Computed values

crystal & symmetry & case & functional & remark & volume [Å³/atom] \\
\hline
Sc3Rh2Pt & P4/mmm & -1% biaxial strain in the (001) plane & GGA-PBEsol & doubtful: the k-mesh, or the interpolation on it, may be too coarse & 16.4 \\
Ca2Mg(BO3)2 & R-3m, #166 & - & r²SCAN & - & 10.5 \\
sodium uranium tin sulfide Na3USn2S6 & C2/m, #12 & - & r²SCAN & - & 23.6 \\
LaNiAs & I41md & - & HSE & - & 20.4 \\